First-principles data

With DFT (r2SCAN), we obtain for Sc6Te2Se (C2/m) a unit cell volume (18 atoms) of 410.2 Å³. With DFT (PBE), we obtain for CaAl2Si2-type Cd2BaAs2 a unit cell volume (Z = 1) of 142.1 Å³ and a volume per atom of 28.41 Å³. With DFT (r2SCAN), we obtain for KTlZn2B2O6 (#2) a unit cell volume (Z = 2) of 363.1 Å³. With DFT (r2SCAN), we obtain for MgGeS2 (#166) a unit cell volume (hexagonal axes) of 227.3 Å³ and a number of formula units Z of 3. With r2SCAN+U, we obtain for Mn2CdO3 (#9) a unit cell volume of 342.5 Å³ and a number of atoms in the cell of 24. Calculations on Zr4Sc5N10 (#2) with DFT (r2SCAN) yield a unit cell volume (19 atoms) of 232.0 Å³ and a volume per atom of 12.21 Å³. With optPBE-vdW, we obtain for Ga2Cu4AgLiS8 (#38) a unit cell volume (Z = 2) of 630.2 Å³. With DFT (r2SCAN), we obtain for ditantalum boride (#136) a unit cell volume of 89.70 Å³ and a number of formula units Z of 2. Calculations on TaTiSi (#129) with PET-OMat-S (machine-learned potential) yield a unit cell volume (6 atoms) of 100.5 Å³. Calculations on SnMg3O4 (#221) with LAK yield a unit cell volume (Z = 1) of 95.35 Å³ and a volume per atom of 11.92 Å³. With MACE-MPA-0 (machine-learned potential), we obtain for Ta5Zr2NbSi4 (#35) a unit cell volume of 405.4 Å³ and a number of formula units Z of 2. With r2SCAN+rVV10, we obtain for PtK2As2 (#63) a unit cell volume (20 atoms) of 545.8 Å³.